crystal & symmetry & method & result \\
\hline
Rh-Pt-Al compound RhPt$_6$Al & P4/mmm & DFT-r2SCAN & magnetisation 0.23 T; spin polarisation at Fermi level -34 % \\
LiCeSb2 & P4/nmm & r2SCAN+rVV10 & magnetisation 0.089 T \\
lithium europium iridium oxide (LiEu$_2$IrO$_6$) & P2$_1$/c & DFT-r2SCAN & magnetisation 0.99 T; spin polarisation at Fermi level 100 % \\
Y-Mg-Pt compound Y$_4$MgPt & F$\bar{4}$3m & DFT-r2SCAN & magnetisation 0.034 T; spin polarisation at Fermi level -14 % \\
Yb-Ru compound YbRu$_2$ & P6$_3$/mmc & DFT-r2SCAN & magnetisation 0.24 T; spin polarisation at Fermi level -41 % \\
Y-Ru-Ga compound Y$_4$RuGa & C2/c & DFT-r2SCAN & magnetisation 0.045 T; spin polarisation at Fermi level -9 % \\
Ca$_2$B$_8$O$_{15}$ & P$\bar{1}$ & DFT-r2SCAN & magnetisation 0.044 T \\
La2EuS4 & I-42d & DFT-r2SCAN & magnetisation 0.49 T \\
Tl$_3$ReClF$_6$ & P4/mbm & DFT-r2SCAN & magnetisation 0.16 T \\
α-NiMoO$_4$ & - & r2SCAN+U & magnetisation 0.32 T \\
Co5Ga4Ge & P4/mmm & DFT-r2SCAN & magnetisation 0.11 T; spin polarisation at Fermi level 10 % \\
CoNi6Pt5 & Immm & DFT-r2SCAN & magnetisation 0.68 T; spin polarisation at Fermi level -68 % \\
Li4Y3US8 & R-3m & DFT-r2SCAN & magnetisation 0.11 T; spin polarisation at Fermi level 96 % \\
C$_{24}$H$_{22}$CuN$_4$O$_{10}$S$_2$ & P$\bar{1}$ & r2SCAN+rVV10 & magnetisation 0.020 T \\
IrK$_2$Cl$_6$ & Fm$\bar{3}$m & r2SCAN+rVV10 & magnetisation 0.053 T; spin polarisation at Fermi level -100 % \\
NbZnSr$_2$O$_6$ & R$\bar{3}$ & DFT-r2SCAN & magnetisation 0.093 T; spin polarisation at Fermi level -86 % \\
manganese tantalum telluride (MnTaTe$_4$) & P2/m & r2SCAN+rVV10 & magnetisation 0.28 T; spin polarisation at Fermi level 59 % \\
YMnGe3 & P63/mmc & DFT-r2SCAN & magnetisation 0.38 T; spin polarisation at Fermi level 41 % \\
V-Mn-Ga-Al compound VMn$_{11}$Ga$_2$Al$_2$ & R$\bar{3}$m & DFT-r2SCAN & magnetisation 0.81 T; spin polarisation at Fermi level -3 % \\
D03 FeCo$_3$ & - & DFT-r2SCAN & magnetisation 2.24 T; spin polarisation at Fermi level -71 % \\
rubidium lanthanum plutonium selenide (Rb$_2$LaPuSe$_4$) & P2/m & r2SCAN+rVV10 & magnetisation 0.22 T \\
rubidium sodium neptunium selenide (Rb$_4$NaNp$_3$Se$_8$) & R$\bar{3}$m & r2SCAN+rVV10 & magnetisation 0.23 T; spin polarisation at Fermi level 100 % \\
lanthanum cobalt antimonide (La$_6$Co$_{13}$Sb) & I4/mcm & DFT-r2SCAN & magnetisation 0.63 T; spin polarisation at Fermi level -40 % \\
Ni-Pd-Cu compound Ni$_3$Pd$_{12}$Cu & P4/mmm & DFT-r2SCAN & magnetisation 0.34 T \\